First-principles data

Q: What does r²SCAN give for Y₂ScIr₄Ga₃ [P-4m2, #115]?
A: The shortest Ir–Ga distance is 2.46 angstrom, the shortest Sc–Ir distance is 2.62 angstrom and the shortest Y–Ga distance is 3.12 angstrom.

Task: estimate the r2SCAN+rVV10 result for Ag2MnAlSe4 [I-4].
Answer: shortest Al–Se distance 2.39 angstrom, shortest Mn–Se distance 2.47 angstrom and shortest Ag–Se distance 2.61 angstrom

Q: What does r²SCAN give for CaGdO₂ [R-3m, #166]?
A: The shortest Ca–O distance is 2.40 angstrom and the shortest Gd–O distance is 2.44 angstrom.

Task: estimate the r²SCAN result for Ce₂Ru₃Ge₅ [Ibam, #72].
Answer: shortest Ru–Ge distance 2.45 angstrom and shortest Ce–Ge distance 3.01 angstrom

Q: What does r²SCAN give for YMnSi [Pnma, #62]?
A: The shortest Mn–Si distance is 2.55 angstrom and the shortest Y–Si distance is 2.98 angstrom.

Task: estimate the r²SCAN result for BaCuAu [P-6m2, #187].
Answer: shortest Cu–Au distance 2.63 angstrom and shortest Ba–Cu distance 3.44 angstrom

Task: estimate the r2SCAN+U result for Ba8Mn8O21 [Pm].
Answer: shortest Mn–O distance 1.87 angstrom and shortest Ba–O distance 2.65 angstrom

Task: estimate the r²SCAN result for Na₄SrSi₃O₉ [R32, #155].
Answer: shortest Si–O distance 1.59 angstrom, shortest Na–O distance 2.23 angstrom and shortest Sr–O distance 2.62 angstrom

Q: What does r2SCAN+rVV10 give for KAsSeS [Cc]?
A: The shortest As–S distance is 2.15 angstrom, the shortest As–Se distance is 2.47 angstrom and the shortest K–S distance is 3.11 angstrom.

Task: estimate the r²SCAN result for Sr₃Pd₃Al₂ [Pnma, #62].
Answer: shortest Pd–Al distance 2.50 angstrom and shortest Sr–Pd distance 3.00 angstrom

Q: What does r2SCAN+rVV10 give for C₆H₂₂BiCl₆N₃O [P-1, #2]?
A: The shortest H–O distance is 0.97 angstrom, the shortest N–H distance is 1.02 angstrom, the shortest H–C distance is 1.09 angstrom, the shortest H–Cl distance is 2.17 angstrom and the shortest Bi–Cl distance is 2.71 angstrom.

Q: What does r²SCAN give for Ge3Se2S [C2/m]?
A: The shortest Ge–S distance is 2.67 angstrom and the shortest Ge–Se distance is 2.73 angstrom.

Task: estimate the r²SCAN result for Ca₄PdPt₃ [P4/mmm, #123].
Answer: shortest Ca–Pt distance 2.99 angstrom and shortest Ca–Pd distance 3.02 angstrom

Q: What does r2SCAN+rVV10 give for C₂₄H₃₀N₆O₆S₂ [P-1, #2]?
A: The shortest H–N distance is 1.01 angstrom, the shortest C–H distance is 1.08 angstrom, the shortest C–N distance is 1.33 angstrom, the C–C nearest-neighbor distance is 1.37 angstrom and the shortest O–S distance is 1.46 angstrom.

Q: What does r2SCAN+rVV10 give for RbBiZn₂Br₈ [R-3, #148]?
A: The shortest Zn–Br distance is 2.32 angstrom, the shortest Bi–Br distance is 2.87 angstrom and the shortest Rb–Br distance is 3.81 angstrom.

Task: estimate the r²SCAN result for Pt2Cu3 [C2/m].
Answer: shortest Pt–Cu distance 2.58 angstrom